Computed values

Task: estimate the r²SCAN result for CrGe₄ in Im-3m.
Answer: net magnetic moment 0.00 μB per atom

Q: What does r²SCAN give for Mg₃AsCl₃ in Pm-3m?
A: The lowest optical phonon at the zone centre (negative if imaginary) is 93.00 cm⁻¹.

Q: What does r²SCAN give for AlFe₂Ti in P4/mmm (-2.25% biaxial strain in the (100) plane)?
A: The net magnetic moment is 0.19 μB per atom.
In experiments on unstrained AlFe2Ti (phase not stated), the saturation moment per atom is 0.0275 μB (4.2 K).

Q: What does r²SCAN give for Pb4ZrTi3O12 in I4mm?
A: The net magnetic moment is 0.00 μB per atom.

Q: What does r2SCAN+rVV10 with HSE06 band edges give for GeAsSe (001) [Pnna] contacted by nickel antimonide (10-10) [P6₃/mmc] (remark: this method failed a lab check: a barrier's change between two metals on one substrate)?
A: The electron barrier is 0.85 eV and the hole barrier is 1.43 eV.

Task: estimate the r2SCAN+rVV10 result for CsSb₄O₆Br in P6/mmm.
Answer: energy above hull 55 meV/atom, cohesive energy 4.04 eV/atom, density 4.83 g/cm³ and formation energy with spin-orbit coupling -1.485 eV/atom

Task: estimate the HSE result for Al₃CoMg₂ in P6₃/mmc.
Answer: density of states within about 0.4 eV of the Fermi level 0.368 states/eV per atom

Q: What does rMS-RPBEl give for NiMnTaTi in F-43m (on the lattice of TiTaMnIr)?
A: The density of states within about 0.2 eV of the Fermi level is 1.015 states/eV per atom, the mean Fermi velocity is 2.469 10⁵ m/s, the spin polarisation near the Fermi level is -24.34 % and the largest spin moment on one atom is 0.527 μB.